DFT results

* Hf2Co3Ir (space group R-3m): r2SCAN + SOC orbital moments (spins along c, Co) 0.077 μB, orbital moments (spins along a, Co) 0.100 μB